Calculated properties

HSE06+D3 run on C6H18AlCl3N2 (Pnma), under uniaxial strain of +2% in the [100] direction, other dimensions fixed finished: calculated min. direct gap = 7.377 eV, strain energy E_s = -0.183 meV per atom, σ (uniaxial, tension positive) = 0.194 GPa